DFT results

HSE06+BSE gives TaAlCa2O6 (R-3) a lowest direct exciton binding energy of 1.251 eV, an excitation energy of the lowest-lying bright excitonic state of 4.991 eV and a 589 nm refractive index with excitonic contributions included of 2.071.
DFT (PBEsol) gives Mo8NbTa (Cmmm) a lowest optical phonon frequency at Γ (imaginary shown as negative) of 114.4 cm-1.
DFT (PBEsol) predicts that WV4 (I4/m) (+2% biaxial strain in the (001) plane) has an atomic volume of 13.9 Å^3/atom.
DFT (r2SCAN) gives a neutral Ca antisite on the Mg site in CuMg2Ca2P3 (P63/mmc) (supercell of 48 atoms) a calculated gap between the highest occupied and lowest unoccupied levels of 0.752 eV.